Computed values

ScOF in R-3m / DFT (PBEsol) / conventional cell volume (hexagonal axes, Z = 6) 192.7 Å³
orthorhombic ordered Co2Hf0.5Zr0.5SiGe in Amm2 / DFT (PBEsol) / conventional cell volume 273.0 Å³ / number of atoms in the cell 20